DFT results

According to r2SCAN with spin–orbit coupling, Ni2CrSe6 (C2/m) has an orbital magnetic moment of nickel with spins along the b axis of 0.002 μ_B.

According to r2SCAN with spin–orbit coupling, intermetallic VMoFe2 (P4/mmm) has a vanadium orbital moment m_orb for S ∥ c of -0.021 μ_B, an iron orbital moment m_orb for S ∥ c of 0.049 μ_B, a μ_orb of V (spins ∥ a) of -0.027 μ_B and a μ_orb of Fe (spins ∥ a) of 0.049 μ_B.

At the r2SCAN with spin–orbit coupling level, intermetallic Co7Ni (Fm-3m) shows a μ_orb of Ni (spins ∥ a) of 0.036 μ_B.

At the r2SCAN with spin–orbit coupling level, intermetallic HfFeGa5 (P4/mmm) shows an iron orbital moment m_orb for S ∥ c of 0.057 μ_B and a μ_orb of Fe (spins ∥ a) of 0.075 μ_B.

According to r2SCAN with spin–orbit coupling, vanadium aluminum germanide (V6AlGe) (Pm-3) has a μ_orb of V (spins ∥ a) of -0.006 μ_B.

According to r2SCAN with spin–orbit coupling, intermetallic FeRh4Ga5 (P4/mmm) has an iron orbital moment m_orb for S ∥ c of 0.055 μ_B.

At the r2SCAN with spin–orbit coupling level, CuRb2BrCl3 (Aea2) shows a copper orbital moment m_orb for S ∥ c of 0.029 μ_B, a bromine orbital moment m_orb for S ∥ c of 0.001 μ_B, an orbital magnetic moment of copper with spins along the b axis of 0.043 μ_B and an orbital magnetic moment of bromine with spins along the b axis of 0.011 μ_B.

According to r2SCAN with spin–orbit coupling, intermetallic Ta3Fe2Ru (P4/mmm) has an iron orbital moment m_orb for S ∥ c of 0.057 μ_B, a ruthenium orbital moment m_orb for S ∥ c of -0.007 μ_B and a μ_orb of Fe (spins ∥ a) of 0.052 μ_B.

At the r2SCAN with spin–orbit coupling level, intermetallic Zr2Co3Al (P63/mmc) shows an orbital magnetic moment of cobalt with spins along the b axis of 0.055 μ_B, a zirconium orbital moment m_orb for S ∥ c of -0.005 μ_B and a cobalt orbital moment m_orb for S ∥ c of 0.056 μ_B.

At the r2SCAN with spin–orbit coupling level, intermetallic CrNi6Ir (I4/mmm) shows a chromium orbital moment m_orb for S ∥ c of 0.028 μ_B.

At the r2SCAN with spin–orbit coupling level, intermetallic Hf2FeAl3 (R-3m) shows an iron orbital moment m_orb for S ∥ c of 0.098 μ_B and a μ_orb of Fe (spins ∥ a) of 0.078 μ_B.

According to r2SCAN with spin–orbit coupling, antiperovskite Ni3MgC has a μ_orb of Ni (spins ∥ a) of 0.007 μ_B.